r²SCAN and HSE06 predicts that Sr₄BiO₇ (P2₁) has a static εr of 14.5. PBEsol gives O3-sodium cobalt oxide (uniaxial [11̄00] strain of +1%, laterally clamped) (remark: doubtful) a static εr of 11.2. r2SCAN predicts that MgPdF₆ (R3̄) has a static εr of 5.0. r²SCAN and HSE06 gives perovskite-type copper(II) tantalate (Pmmm) a static εr of 66.4.